Simulation summary

We ran DFT-r2SCAN on a neutral Zr monovacancy in Zr3Al3C5 in P63/mmc (site 4f at 1/3 2/3 0.6, Zr-rich) and found that its formation enthalpy is 6.32 eV.
We ran r2SCAN+rVV10 on Sr4AuN2 in Cmcm and found that its L* value is 65, its a* is 3, its CIE b* is 2 and its CIELAB chroma C* is 4.